First-principles data

DFT-PBEsol run on anhydrite (CaSO4) (Cmcm) finished: unit-cell volume (Z = 4) = 303.4 Å³
DFT-r2SCAN run on Y3NiGa10 (Pmmm) finished: unit cell volume (Z = 1) = 261.4 Å³, volume per atom = 18.67 Å³
PET-MAD-S 1.6 (machine-learned potential) run on Sr2Cd2SiGe (P4mm) finished: cell volume = 155.0 Å³, number of atoms in the cell = 6
DFT-PBE run on Ag2BaSnS4 (I222) finished: unit-cell volume (16 atoms) = 418.1 Å³
DFT-r2SCAN run on Hf2Co7NiGa6 (Fmm2) finished: unit-cell volume = 796.5 Å³, number of formula units Z = 4
PET-OMAD-S (machine-learned potential) run on LaRhSn3 (I4mm) finished: conventional cell volume = 243.2 Å³, number of atoms in the cell = 10
DFT-r2SCAN run on CsKRuO4 (P2_1/m) finished: volume of the conventional unit cell (Z = 2) = 281.1 Å³
EAM (force field) run on Co3Ni (I4/mmm) finished: unit cell volume (Z = 2) = 88.77 Å³, volume per atom = 11.10 Å³
SevenNet-l3i5 (machine-learned potential) run on Ge3Si11 (R3m) finished: cell volume (hexagonal axes) = 886.3 Å³, number of atoms in the cell = 42
PET-OMat-S (machine-learned potential) run on ScIr2Cd (Fm-3m) finished: volume of the unit cell (Z = 4) = 271.2 Å³, volume per atom = 16.95 Å³
DFT-PBE run on CdZn3Se4 (Cm) finished: unit cell volume = 401.5 Å³, number of formula units Z = 2
DFT-PBEsol run on Sr2HfSe4 (I4/mmm) finished: unit cell volume (14 atoms) = 400.5 Å³, volume per atom = 28.61 Å³
DFT-HSE06 run on Sc4Ta2B3C (P1) finished: unit-cell volume (10 atoms) = 158.3 Å³
revPBE run on Ta2VN3 (P-6) finished: conventional cell volume = 65.84 Å³, number of atoms in the cell = 6
HSE06+D3 run on Sr2SBr2 (C2/m) finished: cell volume V (10 atoms) = 331.5 Å³, volume per atom = 33.15 Å³
PBEsol, at 300 K with vibrations, on the crystal relaxed again in that run on CuSiO3·H2O dioptase finished: conventional cell volume (hexagonal axes) = 1437 Å³, number of formula units Z = 18
PET-MAD-S 1.6 (machine-learned potential) run on Ag2PdAl (F-43m) finished: volume of the conventional unit cell (Z = 4) = 255.0 Å³
EAM (force field) run on Co2Ni5Pt3Cu6 (P1) finished: unit cell volume (16 atoms) = 185.9 Å³, volume per atom = 11.62 Å³
DFT-r2SCAN run on Rb2LaYO4 (P2/m) finished: volume of the conventional unit cell = 147.3 Å³, number of atoms in the cell = 8
DFT-r2SCAN run on Li2UN2 (P-3m1) finished: unit cell volume (5 atoms) = 58.65 Å³, volume per atom = 11.73 Å³
optB86b-vdW run on 1T-Nb2CS2 (P-3m1) finished: unit cell volume (5 atoms) = 79.70 Å³
DFT-PBEsol run on Nb6NiAg (Pm-3) finished: volume of the conventional unit cell (Z = 1) = 133.2 Å³, volume per atom = 16.65 Å³
DFT-PBEsol run on AgCuPtSn (F-43m) finished: cell volume = 256.0 Å³, number of formula units Z = 4
EAM (force field) run on NiCu2 (Cmcm) finished: unit cell volume = 140.6 Å³, number of atoms in the cell = 12
r2SCAN+rVV10 run on PbC2O4 (P-1) finished: conventional cell volume (14 atoms) = 179.1 Å³, volume per atom = 12.79 Å³
rVV10 run on V2Mo2SSe7 (P3m1) finished: unit cell volume (12 atoms) = 249.8 Å³, volume per atom = 20.81 Å³
DFT-r2SCAN run on Si15As11 (P2/m) finished: conventional cell volume (Z = 2) = 1303 Å³
r2SCAN+rVV10 run on AcHBrCl (R3m) finished: cell volume V (hexagonal axes, 12 atoms) = 313.1 Å³, volume per atom = 26.09 Å³
DFT-PBE run on Al4AsP3 (P-43m) finished: volume of the conventional unit cell = 171.9 Å³, number of formula units Z = 1
DFT-PBEsol run on Sr (Im-3m) finished: conventional cell volume (2 atoms) = 102.3 Å³
DFT (LDA) run on V4AlSn (I422) finished: unit cell volume (12 atoms) = 178.8 Å³, volume per atom = 14.90 Å³
DFT-r2SCAN run on Ca4In2Te5 (R-3m) finished: unit-cell volume (hexagonal axes) = 1072 Å³, number of atoms in the cell = 33